DFT results

r2SCAN meta-GGA predicts that BeGa2GeN4 [Pmn2_1] (temperature: 300) has a lattice contribution to the c-axis thermal conductivity at 300 K from Boltzmann transport theory at the r2SCAN level of 70.88 W m-1 K-1. r2SCAN meta-GGA gives MgCdZn2Sb4 [P2_1] (temperature: 300) a lattice contribution to the c-axis thermal conductivity at 300 K from Boltzmann transport theory at the r2SCAN level of 1.58 W m-1 K-1. r2SCAN meta-GGA gives Zn3WN4 [P-43m] (temperature: 300) a lattice contribution to the c-axis thermal conductivity at 300 K from Boltzmann transport theory at the r2SCAN level of 41.97 W m-1 K-1. r2SCAN+rVV10 predicts that GaGe2SbTe6 [R3] (temperature: 300) has a lattice contribution to the c-axis thermal conductivity at 300 K from Boltzmann transport theory at the r2SCAN level of 0.67 W m-1 K-1.